DFT results

tetragonal potassium bismuth tungstate (KBiW2O8) (No. 82)
functional: SCAN
remark: doubtful: it includes the strain energy of another functional's geometry
formation energy per atom: -2.12 eV atom⁻¹

rhombohedral Ti5Sn2N3 (No. 166)
functional: DFT (r2SCAN)
unscreened free-carrier plasma energy ħω_p: 4.17 eV
unscreened plasma energy (minimum over polarisation directions): 3.08 eV
LSPR quality factor −ε′/ε″ (λ = 633 nm): 0.15
fraction of incident sunlight absorbed by an opaque specimen: 39 %
T_vis of a 10 nm film: 24 %
interband ε_2 averaged over 800–2500 nm: 47

cubic MnNiIrAl (No. 216)
functional: DFT (r2SCAN)
stiffness coefficient c11: 270 GPa
stiffness coefficient c12: 165 GPa
stiffness coefficient c44: 134 GPa

orthorhombic V3RuRh2 (No. 65)
functional: DFT (r2SCAN)
magnetic moment: 0.00 μ_B/atom

hexagonal Ca5Mg (No. 189)
functional: DFT (r2SCAN)
magnetic moment: 0.03 μ_B/atom

monoclinic YAgSe2 (No. 10)
functional: DD-r2SCANH
calculated E_g: 2.64 eV

orthorhombic ordered Sr0.5Ca0.5TiO3 (No. 63)
functional: DFT (r2SCAN)
incompressibility: 189 GPa

monoclinic BaOsO4I (No. 12)
functional: r2SCAN+rVV10
separation of the two highest valence bands in the VBM spin channel: 0.75 eV

tetragonal Y2MgPt3Ga4 (No. 115)
functional: DFT (r2SCAN)
closest Pt–Ga contact distance: 2.44 angstrom
closest Mg–Ga contact distance: 2.61 angstrom
closest Y–Pt contact distance: 3.14 angstrom

orthorhombic Hf2GeN4 (No. 74)
functional: DFT (r2SCAN)
magnetic moment: 0.00 μ_B/atom

orthorhombic Ti3Cu4Sn4 (No. 71)
functional: DFT (r2SCAN)
total spin moment (SOC included): 1.88 μB per formula unit

alpha-quartz germanium dioxide (No. 152), hole carriers
functional: PBEsol on HSE06 bands + spin-orbit coupling
remark: At their thermal speed the carriers would travel less than 0.5 nm between collisions, so transport in bands, which the calculation assumes, doesn't hold
carrier drift mobility (300 K): 0.59 cm²/(V s)
μ_w (300 K): 67 cm²/(V s)
diffusion coefficient D at 300 K: 0.015 cm²/s
carrier momentum relaxation time τ_m at T = 300 K: 2.4 fs
percentage of resistivity due to acoustic-phonon scattering, rounded to the nearest 5 percent: 15
m*_cond(300 K): 7.0 m_0

monoclinic K3Y2AcO6 (No. 12)
functional: DFT (r2SCAN)
ΔE_hull: 31 meV/atom
E_coh per atom: 5.52 eV atom⁻¹
density: 4.92 g/cm3
formation enthalpy with spin-orbit coupling: -2.905 eV atom⁻¹

cubic MgZrRu4 (No. 216)
functional: DFT-PBEsol
formation energy per atom: -0.11 eV atom⁻¹

tetragonal PbSnTe2 (No. 123), free carriers (electrons)
functional: r2SCAN + spin-orbit coupling
remark: The undoped crystal's own electrons and holes change the coefficient by 10 μV/K or more up to 10¹⁹ per cm³ at 300 K, up to 10¹⁹ at 600 K and up to 10²⁰ at 900 K, and the second set's often at heavier doping and lower temperature too. Those values, of which some even have their sign reversed, hang on the gap, and on giving electrons and holes the same relaxation time. r2SCAN usually makes a gap too narrow. HSE06 gives these bands a gap of 0.04 eV
thermoelectric power at 300 K and a carrier density of 1e+20 cm⁻³: -37 uV/K

orthorhombic Ag2GeSbSe4 (No. 31), Mössbauer signal from 121Sb nuclei
functional: r2SCAN+rVV10
Sb Mössbauer shift δ (w.r.t. InSb): -5.37 mm/s
Mössbauer quadrupole coupling of antimony: 1.40 mm/s
principal component of the electric field gradient at the antimony site: -3.19 ×10²¹ V/m²
(V_xx − V_yy)/V_zz at the Sb site: 0.95

hexagonal Mn4AlC2As(11-20) surface (No. 187), film thickness 5.8 Å
functional: HISS
density of states within about 0.2 eV of the Fermi energy: 0.309 states/eV per atom
spin polarization P close to the Fermi level: 16.32 %
maximum site-projected spin moment: 3.314 Bohr magnetons

tetragonal Ag2In2SnSb (No. 115)
functional: DFT (r2SCAN)
density of states within about 0.2 eV of the Fermi energy: 0.361 states/eV per atom
direction-averaged ω_p: 6.399 eV
in-plane Drude plasma frequency: 6.427 eV
unscreened plasma frequency along c: 6.344 eV
direction-averaged ρλ: 13.16 10⁻¹⁶ Ω m²
product of resistivity and electron mean free path in the ab plane: 13.01 10⁻¹⁶ Ω m²

monoclinic SnWMoS6 (No. 8), +2% [010] uniaxial strain
functional: rVV10
remark: without LO-TO splitting
maximum zone-center phonon frequency (no LO-TO splitting): 392 1/cm

hexagonal Nb2ReN3 (No. 189)
functional: DFT (r2SCAN)
density: 10.17 g/cm3
E_coh per atom: 6.64 eV atom⁻¹
DOS(E_F): 0.414 per eV per atom

hexagonal Zr3NiIrAuZn3 (No. 174)
functional: DFT (r2SCAN)
formation energy per atom: -0.59 eV atom⁻¹

BiSbSeTe2, Sb-site Sn in a sheet, 1/7 substitution
functional: HSE12s
remark: doubtful
ionization energy: 5.27 eV

orthorhombic BaSr2MnS4 (No. 63)
functional: r2SCAN+rVV10
shear modulus of elasticity: 25.6 GPa
Young's modulus of elasticity: 65.7 GPa
Poisson's ratio σ: 0.28
density: 3.85 g/cm3
bulk modulus: 49.9 GPa
A_U: 0.57

2H-lanthanum dibromide (No. 194), T/K = 600
functional: r2SCAN+rVV10
median MFP of heat-carrying phonons: 16 nm
median v_g of heat-carrying phonons: 1.7 km s⁻¹
median τ of heat-carrying phonons: 7.3 ps

rhombohedral LiRuAlH6 (No. 146)
functional: hybrid DFT (HSE06)
formation energy per atom: -0.31 eV atom⁻¹

tetragonal Mg2ZrAg (No. 123)
functional: DFT (r2SCAN)
mean Zr spin moment together with the spin it induces in its surroundings: 0.70 Bohr magnetons

monoclinic MnAs4 (No. 12)
functional: DFT (r2SCAN)
electronic DOS at the Fermi energy: 0.35 per eV per atom

tetragonal Sr4AuZn (No. 123)
functional: DFT (r2SCAN)
stiffness coefficient c11: 45.1 GPa
stiffness coefficient c12: 14.3 GPa
stiffness coefficient c13: 12.1 GPa
stiffness coefficient c33: 35.2 GPa
stiffness coefficient c44: 10.6 GPa
stiffness coefficient c66: 10.5 GPa

K3NaNp3Se8 (R-3m)
functional: r2SCAN+rVV10
3p-projected electron count per K site in the occupied bands: 6.0
centre of gravity of the occupied K 3p states with respect to the top of the valence band: -13.59 eV
6d-projected electron count per Np site in the occupied bands: 2.3
5f-projected electron count per Np site in the occupied bands: 3.9
centre of gravity of the occupied Np 5f states with respect to the top of the valence band: -0.92 eV
4p-projected electron count per Se site in the occupied bands: 4.6

hexagonal AcAs (No. 194)
functional: DFT (r2SCAN)
magnetic moment: 0.00 μ_B/atom

orthorhombic Rb2PbBr3Cl (No. 71)
functional: r2SCAN+rVV10
effective mass of electrons: 0.26 m_0

galaxite (manganese aluminate)
functional: revTPSS
calculated E_g: 2.32 eV